Gd$_2$H$_2$ICl$_3$ (space group P3m1, No. 156)
functional: r2SCAN+rVV10 shifted to the HSE06 gap
lowest photon energy with direct absorption coefficient α$_{dir}$ ≥ 1 μm⁻¹: 4.44 eV
calculated optical absorption onset relative to E$_g$: 0.38 eV
lowest photon energy with direct absorption coefficient α$_{dir}$ ≥ 10 μm⁻¹: 5.36 eV
direct optical absorption coefficient α at λ = 589 nm: 0.00 per μm
ideal solar conversion efficiency of a 0.5 micron thick PV cell without phonon-assisted absorption: 0.0 %

Y$_2$Pt$_3$Ge (space group R$\bar{3}$m, No. 166)
functional: r2SCAN
volume-specific absorption cross-section σ$_{abs}$/V of a small sphere in H₂O (400–700 nm): 19 μm²/μm³
volume-specific absorption cross-section σ$_{abs}$/V of a small sphere in H₂O (700–1350 nm): 4.4 μm²/μm³

SrSc2O4 (space group Pnma), at 300 K
functional: r2SCAN
phonon frequency below which 50% of the heat is carried for a grain size of 100 nm: 115 cm⁻¹
phonon frequency below which 90% of the heat is carried for a grain size of 100 nm: 286 cm⁻¹

V3Ir5 (space group Amm2)
functional: r2SCAN
avg. Bader charge (V): 1.25 e
avg. Bader charge (Ir): -0.75 e

K$_5$AuP$_2$ (space group R$\bar{3}$m, No. 166)
functional: MACE-MPA-0+D3(BJ) (machine-learned potential)
remark: without LO-TO splitting
top zone-centre optical mode: 299 cm⁻¹

alpha-Si$_3$N$_4$ (space group P31c, No. 159), Si-site Al, crystallographic site 6c, frac. coords. [0.09, 0.83, 0.29]
functional: HSE06
remark: further charges may be stable
transition level ε(0/−) measured from the VBM: 0.74 eV
transition level ε(0/−) measured down from the CBM: 5.39 eV

VAu$_2$ (space group Immm, No. 71)
functional: r2SCAN
fractional change in magnetic moment per fractional change in volume: 0.98
K: 139 GPa

Rb$_2$HgGa$_2$Cl$_6$ (space group P$\bar{1}$, No. 2)
functional: r2SCAN+rVV10
Rb 4p orbital occupancy per atom: 6.0
occupied Rb 4p band center relative to the valence band maximum: -10.02 eV
Hg 5d orbital occupancy per atom: 10
occupied Hg 5d band center relative to the valence band maximum: -4.19 eV
Ga 4s orbital occupancy per atom: 1.0
occupied Ga 4s band center relative to the valence band maximum: -6.69 eV

B11 TiAu (space group P4/nmm, No. 129)
functional: r2SCAN
phonon energy at which the cumulative resistivity at 77 K reaches 50% of its total: 10 meV

InPbCrF$_6$ (space group P3, No. 143)
functional: PBEsol+DMFT
largest long-lived d-shell local moment in the paramagnetic state: 2.954 Bohr magnetons
maximum instantaneous local moment of a d shell: 3.036 Bohr magnetons

KHfS$_2$F (space group P2$_1$/m, No. 11), Hf-site Nb
functional: r2SCAN with HSE06 band edges
photoluminescence linewidth at 300 K for recombination of a valence-band hole with the defect in charge state 0: 0.46 eV

Ti3Fe (space group Fm-3m)
functional: r2SCAN
largest local moment: 2.14 Bohr magnetons
saturation magnetisation μ_0M_s: 0.46 T
magnitude of the spin polarisation P at the Fermi energy: 50 %

Bi$_2$MoO$_6$ (100)/MgAl$_2$O$_4$ (110) junction
functional: r2SCAN+rVV10
work of separation: 1.88 J/m^2
shortest interatomic distance across the interface: 1.83 Å
interface dipole Δ: 0.184 eV

CaB$_6$O$_{10}$ (space group P2$_1$/c, No. 14)
functional: r2SCAN
B 2p orbital occupancy per atom: 1.1
occupied B 2p band center relative to the valence band maximum: -5.03 eV
O 2p orbital occupancy per atom: 4.9
occupied O 2p band center relative to the valence band maximum: -3.02 eV

Eu2ZnVO2S2 (space group P3m1)
functional: r2SCAN
main component V$_{zz}$ of the EFG tensor at Zn: -6.62 ×10²¹ V/m²
EFG asymmetry parameter η at the Zn site: 0.00
abs(C$_Q$) for Zn: 19.5 MHz
highest pure quadrupole resonance frequency of zinc: 5.86 MHz
main component V$_{zz}$ of the EFG tensor at V: -5.69 ×10²¹ V/m²
EFG asymmetry parameter η at the V site: 0.00

CaCuAs (space group P63/mmc), interstitial As, in the growth that favours it most
functional: r2SCAN with HSE06 band edges
remark: further charges may be stable
defect formation enthalpy with the Fermi energy at midgap: 1.12 eV

CuCdSnO$_4$ (space group Imma, No. 74)
functional: r2SCAN+U
main component V$_{zz}$ of the EFG tensor at Sn: -6.17 ×10²¹ V/m²
EFG asymmetry parameter η at the Sn site: 0.47

Ag$_5$NiSn$_2$ (space group R3m, No. 160)
functional: PET-OMat-S (machine-learned potential)
mean atomic volume: 18.4 Å^3/atom

In$_2$O(PO$_4$) (space group P$\bar{1}$, No. 2)
functional: r2SCAN
percent a-axis strain at 1% volumetric strain: 0.31
percent change in lattice parameter b per 1% change in volume: 0.24
relative change in cell parameter c (%) for a relative volume change of 1%: 0.48

TiIrAl$_3$ (space group Pm$\bar{3}$m, No. 221)
functional: r2SCAN
remark: With all its spins parallel, the crystal lies 34 meV per spin above this order in r2SCAN, which is far more than in the model. So its spins don't follow the model, and none of these values can be relied on
⟨μ$_{spin}$(Ti)⟩ including induced moments: 1.49 Bohr magnetons

Zr$_2$AgSe$_4$ (space group I4$_1$/amd, No. 141), Zr-site Ti, 1 out of 8
functional: PBEsol
electronic DOS in a window of about ±0.4 eV centered on the Fermi energy: 0.452 states/eV per atom
degree of spin polarisation around E$_F$: 8.57 %
total magnetic moment per cell: 0.841 Bohr magnetons
largest atomic spin magnetic moment: 0.462 Bohr magnetons

CoNiZn$_2$ (space group P4/mmm, No. 123)
functional: r2SCAN
saturation magnetisation μ_0M_s: 0.37 T
spin polarisation P(E$_F$): -13 %

Sc$_6$P$_2$OS$_3$ (space group C2/m, No. 12)
functional: r2SCAN
avg. Bader charge (Sc): 1.66 e
avg. Bader charge (P): -1.92 e
avg. Bader charge (O): -1.57 e
avg. Bader charge (S): -1.51 e

Cs3Ga2S4 (space group C2/c)
functional: r2SCAN+rVV10
Cs 5p orbital occupancy per atom: 5.9
E$_F$-referenced center of mass of the occupied Cs 5p partial DOS: -10.15 eV
Ga 4s orbital occupancy per atom: 1.2
E$_F$-referenced center of mass of the occupied Ga 4s partial DOS: -7.60 eV
Ga 4p orbital occupancy per atom: 1.7
S 3p orbital occupancy per atom: 4.9

La2Mn2O3S2 (space group I4/mmm)
functional: PET-OMat-S (machine-learned potential)
frequency of the lowest Γ-point optical mode (negative values denote imaginary frequencies): 20.54 cm⁻¹

CaY3Zn2 (space group P4/mmm)
functional: r2SCAN
unscreened Drude plasma frequency ħω_p: 2.65 eV
lowest principal unscreened plasma frequency: 1.81 eV
lowest-energy plasmon: 11.71 eV
plasmonic quality factor −ε$_1$/ε$_2$ at 633 nm: 0.29
solar absorptance at zero transmittance: 43 %
visible light transmittance of a 10 nm film: 34 %

Cd$_x$Zn$_{1-x}$O (x = 0.1875)–Cd$_x$Zn$_{1-x}$O (x = 0.25) heterointerface on a (0001) Cd$_{0.1875}$Zn$_{0.8125}$O substrate
functional: HSE06+SOC
remark: this method failed a lab check: barrier for holes
valence band lineup (first layer measured from the second layer): 0.0265 eV

CoIn$_2$SnO$_6$ (space group R3, No. 146), for T = 300 K
functional: r2SCAN+U
phonon frequency below which 50% of the heat is carried for a grain size of 100 nm: 81 cm⁻¹
phonon frequency below which 90% of the heat is carried for a grain size of 100 nm: 193 cm⁻¹

Ra$_2$Ru$_7$O$_{18}$ (space group P$\bar{1}$, No. 2)
functional: r2SCAN
avg. Bader charge (Ra): 1.72 e
avg. Bader charge (Ru): 2.00 e
avg. Bader charge (O): -0.97 e

ZrSn$_2$Se$_6$ (space group C2/m, No. 12)
functional: rVV10
electronic DOS in a window of about ±0.2 eV centered on the Fermi energy: 0.219 states/eV per atom
isotropic shear modulus μ (Hill approximation): 15.56 GPa
aggregate Young's modulus Y (VRH): 40.54 GPa
ν$_{VRH}$: 0.302

KLaFe$_2$O$_6$ (space group P4/mmm, No. 123)
functional: HSE06
electronic DOS in a window of about ±0.4 eV centered on the Fermi energy: 0.084 states/eV per atom
largest atomic spin magnetic moment: 3.608 Bohr magnetons

Mg$_4$NiGe (space group Cmce, No. 64)
functional: r2SCAN
mean atomic volume: 19.4 Å^3/atom